Crystal & Symmetry & Theory & Heat capacity at constant pressure at 300 K by PBEsol [J/(mol K)] & observed \\
\hline
LaBC5 & Amm2 & PBEsol, quasi-harmonic to first order, at constant pressure, with the electrons' part, if any & 88.2 & - \\
β-BeO & - & PBEsol, quasi-harmonic to first order, at constant pressure & 26.8 & BeO (α, P63mc): heat capacity 6.11 cal/(mol K) (298 K) \\
rock-salt TiC & Fm-3m & PBEsol, quasi-harmonic to first order, at constant pressure, with the electrons' part, if any & 34.4 & heat capacity 33.64 J/(mol K) (298 K) \\
YbAg2Si2 & I4/mmm, #139 & PBEsol, quasi-harmonic to first order, at constant pressure & 121.0 & - \\
Hg3Tl & Pm-3m & PBEsol, quasi-harmonic to first order, at constant pressure, with the electrons' part, if any & 111.6 & - \\
Ac2Ti2As2O3 & I4/mmm, #139 & PBEsol, quasi-harmonic to first order, at constant pressure & 202.5 & - \\
ZnP2 & Pna21, #33 & PBEsol, quasi-harmonic to first order, at constant pressure, with the electrons' part, if any & 64.5 & ZnP2 (phase not stated): heat capacity 73.2 J/(mol K) (298 K) \\
Th2Ir2In & P4/mbm & PBEsol, quasi-harmonic to first order, at constant pressure, with the electrons' part, if any & 127.5 & - \\
LaRuB4 & Cmmm & PBEsol, quasi-harmonic to first order, at constant pressure, with the electrons' part, if any & 105.0 & - \\
NaPd2In & I4/mmm, #139 & PBEsol, quasi-harmonic to first order, at constant pressure, with the electrons' part, if any & 99.2 & - \\
AcPd5P3 & Cmcm, #63 & PBEsol, quasi-harmonic to first order, at constant pressure, with the electrons' part, if any & 217.8 & - \\
Zr3IrTe3 & P63/m, #176 & PBEsol, quasi-harmonic to first order, at constant pressure, with the electrons' part, if any & 173.6 & - \\
LiLuS2 & R-3m, #166 & PBEsol, quasi-harmonic to first order, at constant pressure & 94.8 & - \\
NaPdSn & Pnma, #62 & PBEsol, quasi-harmonic to first order, at constant pressure, with the electrons' part, if any & 74.4 & - \\
Mo4Ni3Al5B4 & Pmmm, #47 & PBEsol, quasi-harmonic to first order, at constant pressure, with the electrons' part, if any & 333 & - \\
ZrOsP & P-62m, #189 & PBEsol, quasi-harmonic to first order, at constant pressure & 70.5 & - \\